HSE06+SOC run on titanium indium carbide Ti2InC [P6_3/mmc], hole carriers finished: maximum S²σ/τ at 600 K = 4.9 ×10¹⁰ W/(m K² s), maximum S²σ/τ at 900 K = 9.3 ×10¹⁰ W/(m K² s)
r²SCAN+rVV10 run on Ga4SnSb2S [I-42m], (102) surface finished: γ_surf = 0.67 J m⁻²
HSE06 run on cubic Sc2O3, V_O–V_Sc pair (remark: the host may rearrange around v_O–v_Sc(+2)) finished: ε(−/2+) − E_v = 1.39 eV, E_c − ε(−/2+) = 4.31 eV
r2SCAN run on CaBiAsO6 [P312] finished: lattice parameter a = 5.204 angstrom, unit cell dimension c = 5.027 angstrom, density = 5.915 g/cc, avg. NN distance r_NN = 1.939 angstrom, smallest first-neighbour distance of calcium = 2.401 angstrom, longest Ca bond length in the first coordination shell = 2.401 angstrom
r²SCAN+rVV10 run on Pd2Si(11−21)/Sn(100) interface finished: work of interfacial separation per unit area = 1.72 J m⁻², W_ad (capped at 2γ_metal) = 1.19 J m⁻², equilibrium wetting angle θ_eq = 0 deg, separation between the metal and substrate slabs = 2.12 angstrom
HSE06 run on SnWO4 [P21/c] finished: computed E_g^dir = 3.43 eV, computed band gap with SOC = 3.36 eV, density = 6.53 g/cc, energy relative to competing phases = 14 meV/atom; vs measured: SnWO4 (β, P213): optical gap = 2.91 eV (powder, microcubes); SnWO4 (β, cubic, P213): band gap = 2.6 eV
r2SCAN run on Pd5Ag2Zn [I4/mmm] finished: ε_2^inter(0.5 eV) = 100, ε_2^inter(0.75 eV) = 52, ε_2^inter(1 eV) = 32, ε_2^inter(1.25 eV) = 28, ε_2^inter(1.5 eV) = 23, ε_2^inter(2 eV) = 16
HSE06 run on LaZn3N3 [P63/mmc], elements: metals finished: minimum anti-site pair energy = 1.07 eV
r2SCAN run on Hf4FeGa3 [Pmm2] finished: Fermi-level DOS including spin-orbit effects = 0.61 per eV per atom
PBEsol run on Ba2ScVO6 [Fm-3m] finished: Poisson's ratio (Voigt–Reuss–Hill average) = 0.245, longitudinal wave speed c_L in a polycrystal = 7.023 km/s, transverse wave speed c_T in a polycrystalline solid = 4.080 km/s, Θ_D (elastic) = 576.1 K
HSE06 run on SrCa2Bi2 intermetallic [P-3m1] finished: computed E_g^dir = 1.44 eV, computed band gap with SOC = 1.08 eV, computed lowest direct bandgap including spin-orbit interaction = 1.08 eV
HSE06 run on Y2RuNi3 intermetallic [R-3m] (remark: without LO-TO splitting) finished: maximum zone-center phonon frequency (no LO-TO splitting) = 259 1/cm
DD-RSH-CAM run on α-Si3N4 [P31c], P_N defect, Wyckoff 6c, x = 0.0, y = 0.69, z = 0.04 (remark: further charges may be stable) finished: zero-phonon line for electron capture in charge state +1 = 5.64 eV, Franck–Condon shift for electron capture at charge +1 = 0.81 eV, mean phonon energy of the q → q − 1 electron-capture transition with q = +1 = 85 meV, lower-bound Huang-Rhys factor for capture of an electron by the defect with charge +1 = 9.5, classical barrier height E_b for radiationless electron capture at defect charge +1 = 7.25 eV, PL peak position for radiative electron capture by the +1 charge state = 4.83 eV
Boltzmann equation in PET-MAD, on a structure that the potential relaxed and DFT didn't run on trirutile ZnSb2O6, temperature: 300 finished: coherence (tunnelling) conductivity normalised to total κ_L at 300 K (BTE, MLIP force constants) = 2.08 %, 4ph share of the total scattering rate of heat-carrying phonons at 300 K (phonon BTE with an ML potential) = 6.4 %, Λ_50 at 300 K (phonon BTE, MLIP) = 51.7 nm, κ_L along a at 300 K (MLIP, BTE) = 18.02 W/(m K), κ_L along b at 300 K (BTE, MLIP) = 18.02 W/(m K), c-axis phonon thermal conductivity κ_ph at T = 300 K (Boltzmann transport equation, MLFF) = 17.86 W/(m K)
r2SCAN run on CaAu2Ga6 [P4/mmm] finished: first-neighbor distance r(Au–Ga) = 2.67 angstrom, Ga–Ga nearest-neighbor distance = 2.88 angstrom, first-neighbor distance r(Ca–Au) = 3.18 angstrom
r²SCAN+rVV10 run on rubidium magnesium chloride Rb4MgCl6 [R-3c] finished: electron band mass = 0.45 m_0
r2SCAN run on Th2Pd2In intermetallic [P4/mbm] finished: volume per atom = 24.0 A^3/atom
MACE-MPA-0 (machine-learned potential) run on Sn6S2Se3Te [P2/m] finished: minimum optical phonon frequency ω_min at the Γ point (imaginary modes negative) = -47.53 1/cm
r²SCAN+U run on manganese niobium oxide MnNbO4 [I-4m2] finished: reflectance (λ = 450 nm) = 22 %, reflectance (λ = 550 nm) = 16 %, reflectance (λ = 633 nm) = 18 %, reflectance (λ = 650 nm) = 21 %
r2SCAN run on W2C [P-31m], neutral W vacancy, W-rich finished: ΔE_f without atomic relaxation = 2.00 eV, change in total magnetization = 0.0 μB
DD-RSH-CAM run on GeAsSe [Pnna], V_As defect finished: zero-phonon line for electron capture in charge state 0 = 1.42 eV, mean phonon energy of the q → q − 1 electron-capture transition with q = 0 = 17 meV
r2SCAN run on Cs2Mg2W3O12 [P213] finished: electron band mass = 3.30 m_0
r²SCAN+U+rVV10 run on nickel manganese chloride Ni2MnCl6 [P-3m1], temperature: 300 finished: four-phonon scattering fraction for heat-carrying modes at 300 K from the Boltzmann transport equation with r2SCAN+U = 8.0 %, thermal-conductivity-weighted median phonon mean free path Λ_50 at 300 K (Boltzmann transport, r2SCAN with Hubbard U) = 18.0 nm
r²SCAN+rVV10 shifted to the HSE06 gap run on Cs4Rb2SbAs [P-6m2] finished: computed blueshift of the absorption onset from the bandgap = 0.36 eV, direct-transition absorption onset at α = 10 × 10⁴ cm⁻¹ = 1.52 eV, α at 589 nm (direct transitions only) = 26 per μm, photovoltaic efficiency limit of a 0.5 μm film from direct optical transitions = 13.0 %